{"compound": "Ca2NiTiO6", "space_group": "R-3", "method": "r2SCAN+U", "field gradient Vzz (Ca) [×10²¹ V/m²]": 2.22, "field gradient's asymmetry (Ca)": 0.00, "quadrupole coupling size (Ca) [MHz]": 2.19, "highest NQR line (Ca) [MHz]": 0.470, "field gradient Vzz (Ni) [×10²¹ V/m²]": -0.52, "field gradient's asymmetry (Ni)": 0.00}
{"compound": "tetragonal Ca2PdPt4Ge3", "space_group": "P-4m2, #115", "method": "r2SCAN", "field gradient Vzz (Ca) [×10²¹ V/m²]": 1.87, "field gradient's asymmetry (Ca)": 0.08, "quadrupole coupling size (Ca) [MHz]": 1.85, "highest NQR line (Ca) [MHz]": 0.396, "field gradient Vzz (Pd) [×10²¹ V/m²]": -3.60, "field gradient's asymmetry (Pd)": 0.00}
{"compound": "cubic DyCu4Au", "space_group": "F-43m, #216", "method": "r2SCAN", "field gradient Vzz (Dy) [×10²¹ V/m²]": 0.00, "field gradient Vzz (Cu) [×10²¹ V/m²]": -3.76, "field gradient's asymmetry (Cu)": 0.00, "quadrupole coupling size (Cu) [MHz]": 20.0, "highest NQR line (Cu) [MHz]": 10.0, "field gradient Vzz (Au) [×10²¹ V/m²]": 0.00}
{"compound": "monoclinic C14H10F2N2", "space_group": "P2_1/c, #14", "method": "r2SCAN+rVV10", "field gradient Vzz (N) [×10²¹ V/m²]": -9.94, "field gradient's asymmetry (N)": 0.15, "quadrupole coupling size (N) [MHz]": 4.91, "highest NQR line (N) [MHz]": 3.86, "field gradient Vzz (F) [×10²¹ V/m²]": 26.9, "field gradient's asymmetry (F)": 0.18}
{"compound": "monoclinic KEu2TaO6", "space_group": "C2/m, #12", "method": "r2SCAN", "field gradient Vzz (K) [×10²¹ V/m²]": 2.56, "field gradient's asymmetry (K)": 0.55, "quadrupole coupling size (K) [MHz]": 3.74, "highest NQR line (K) [MHz]": 1.96, "field gradient Vzz (Ta) [×10²¹ V/m²]": 21.9, "field gradient's asymmetry (Ta)": 0.03}
{"compound": "tetragonal La2OsAgC", "space_group": "P4/mmm, #123", "method": "r2SCAN", "field gradient Vzz (C) [×10²¹ V/m²]": -4.29, "field gradient's asymmetry (C)": 0.00}
{"compound": "Rb2CaZn2O4", "space_group": "C2/m", "method": "r2SCAN", "field gradient Vzz (Rb) [×10²¹ V/m²]": -3.57, "field gradient's asymmetry (Rb)": 0.40, "quadrupole coupling size (Rb) [MHz]": 11.5, "highest NQR line (Rb) [MHz]": 5.91, "field gradient Vzz (Ca) [×10²¹ V/m²]": 6.54, "field gradient's asymmetry (Ca)": 0.33}
{"compound": "V2WTe6", "space_group": "C2/m", "method": "r2SCAN+rVV10", "field gradient Vzz (V) [×10²¹ V/m²]": -4.30, "field gradient's asymmetry (V)": 0.40, "quadrupole coupling size (V) [MHz]": 5.41, "highest NQR line (V) [MHz]": 1.14, "field gradient Vzz (W) [×10²¹ V/m²]": -20.8, "field gradient's asymmetry (W)": 0.61}
{"compound": "C15H11AsOS2", "space_group": "Cc", "method": "r2SCAN+rVV10", "field gradient Vzz (As) [×10²¹ V/m²]": -25.5, "field gradient's asymmetry (As)": 0.24, "quadrupole coupling size (As) [MHz]": 191, "highest NQR line (As) [MHz]": 96.6, "field gradient Vzz (O) [×10²¹ V/m²]": 17.2, "field gradient's asymmetry (O)": 0.70}
{"compound": "triclinic C14H11F2N3S", "space_group": "P-1, #2", "method": "r2SCAN+rVV10", "field gradient Vzz (S) [×10²¹ V/m²]": -22.4, "field gradient's asymmetry (S)": 0.85, "quadrupole coupling size (S) [MHz]": 37.6, "highest NQR line (S) [MHz]": 20.9}
{"compound": "tetragonal GaZrS", "space_group": "P4/nmm, #129", "method": "r2SCAN", "field gradient Vzz (Ga) [×10²¹ V/m²]": -10.3, "field gradient's asymmetry (Ga)": 0.00, "quadrupole coupling size (Ga) [MHz]": 42.5, "highest NQR line (Ga) [MHz]": 21.3, "field gradient Vzz (Zr) [×10²¹ V/m²]": -0.72, "field gradient's asymmetry (Zr)": 0.00}
{"compound": "tetragonal Y2PdIn", "space_group": "P4/mmm, #123", "method": "r2SCAN", "field gradient Vzz (Y) [×10²¹ V/m²]": 0.17, "field gradient's asymmetry (Y)": 0.00, "field gradient Vzz (Pd) [×10²¹ V/m²]": 1.53, "field gradient's asymmetry (Pd)": 0.00, "quadrupole coupling size (Pd) [MHz]": 24.4, "highest NQR line (Pd) [MHz]": 7.32}